{"compound": "rhombohedral Ba3La4O9", "space_group": "R3, No. 146", "method": "HSE06 hybrid DFT", "magnetization M [Bohr magnetons per atom]": 0.00}
{"compound": "tetragonal Nb2WFe", "space_group": "P4/mmm, No. 123", "method": "r2SCAN meta-GGA", "minimum niobium–iron bond distance d_min [Å]": 2.72, "minimum niobium–tungsten bond distance d_min [Å]": 2.76}
{"compound": "orthorhombic Hf3Mn", "space_group": "Immm, No. 71", "method": "r2SCAN meta-GGA", "mean Bader charge on hafnium atoms [e]": 0.56, "mean Bader charge on manganese atoms [e]": -1.68}
{"compound": "monoclinic SrAu6In2Al2", "space_group": "C2/m, No. 12", "method": "r2SCAN meta-GGA", "E_form [eV atom⁻¹]": -0.45}
{"compound": "Y4RuIr", "space_group": "P21/c", "method": "r2SCAN meta-GGA", "real part of the dielectric function at 633 nm": 0.87, "absorptive part ε2 of the complex permittivity for 633 nm light": 20}
{"compound": "monoclinic CsK2Rb2F5", "space_group": "C2/m, No. 12", "system": "uniaxially strained by -2% along [001]", "method": "DFT (PBEsol)", "remark": "without LO-TO splitting", "highest-frequency Γ mode without LO–TO splitting [cm-1]": 243}
{"compound": "tetragonal Ag2GaGeSe4", "space_group": "I-4, No. 82", "method": "r²SCAN+rVV10", "L* value": 60, "CIE a*": -1, "CIELAB b* (+ yellow, − blue)": -4, "CIELAB chroma": 4}
{"compound": "SrFe3Ge2", "space_group": "P63/mmc", "method": "r2SCAN meta-GGA", "magnetization M [Bohr magnetons per atom]": 0.00}